DFT results

PBEsol run on tetragonal Al-Fe-Co compound AlFeCo2 (#123) finished: net magnetization = 1.20 μ_B/atom; vs observed: AlFeCo2 (L2_1, Fm-3m): saturation moment per atom 1.23 μB
PBE run on NiRe2O8 (P-3) finished: net magnetization = 0.18 μ_B/atom
r²SCAN run on rhombohedral Rb2Br3ClF2 (#160) finished: net magnetization = 0.00 μ_B/atom
r²SCAN+D4 run on monoclinic GaH2(BH4) (#4) finished: net magnetization = 0.00 μ_B/atom
r²SCAN run on ScZrCo (Fmmm) finished: net magnetization = 0.00 μ_B/atom
r²SCAN run on rhombohedral yttrium thorium sulfide (YThS2) (#166) finished: net magnetization = 0.00 μ_B/atom
r²SCAN run on hexagonal Hf-Ru-Sn compound HfRuSn (#189) finished: net magnetization = 0.00 μ_B/atom
optB86b-vdW run on Ca4Bi2Te3I2 (P-3m1) finished: net magnetization = 0.00 μ_B/atom